| crystal | space group | functional | result |
|---|---|---|---|
| TiOsSi | Ima2 | r2SCAN meta-GGA | cell volume V 512.3 Å³; number of formula units Z 12 |
| antiperovskite Sc3InN | Pm-3m | PET-OMAD-S (machine-learned potential) | unit cell volume 86.04 Å³; number of atoms in the cell 5; volume per atom 17.21 Å³ |
| K4Pt2Se3S | C2 | GGA-PBEsol | unit cell volume 515.0 Å³; number of atoms in the cell 20 |
| CoNi2Te2 | Ibam | MACE-MPA-0 (machine-learned potential) | unit cell volume (20 atoms) 326.1 Å³ |
| ZnCdTe2 | P-4m2 | PET-OMAD-S+D3(BJ) (machine-learned potential) | cell volume V (4 atoms) 119.4 Å³ |
| Yb4Ir7Sb6 | Im-3m | GGA-PBE | volume of the conventional unit cell 675.2 Å³; number of formula units Z 2 |
| MgZn2-type ScFe2 | - | GGA-PBEsol | unit-cell volume (Z = 4) 159.4 Å³ |
| Bi2SbS2 | C2/m | r2SCAN meta-GGA | volume of the conventional unit cell 582.2 Å³; number of formula units Z 4; volume per atom 29.11 Å³ |